Formula; Symmetry; System; Method; Result
film of P42/mnm TiO2(100) on P213 FeSi(100); -; -; r²SCAN+rVV10; "work of separation (WoS) 1.38 J m⁻²; minimum distance across the interface d_min 1.74 Å; interface dipole Δ 0.657 eV"
SrMg2Ta2O8; R3m, #160; on the lattice of SrMg2V2O8; HSE06+BSE; refractive index at λ = 589 nm from the Bethe–Salpeter equation 2.002
Sc4InN3; P63/mmc; -; DFT (PBEsol); volume per atom 13.9 Å3/atom
MnRh2Ir5; I4/mmm; -; DFT (r2SCAN); "EFG tensor eigenvalue Vzz for Mn -1.03 ×10²¹ V/m²; Mn quadrupolar asymmetry parameter ηQ 0.00; unsigned quadrupole coupling constant (QCC) of Mn 8.20 MHz; max. NQR freq. (Mn) 2.46 MHz; Rh quadrupolar asymmetry parameter ηQ 0.00"